[r²SCAN] Mn3SnC (Pm-3m): volume = 13.7 Å³/atom
[GFN1-xTB (tight binding)] cubic AsB: hole mass (harmonic mean over directions) = 0.203 m_e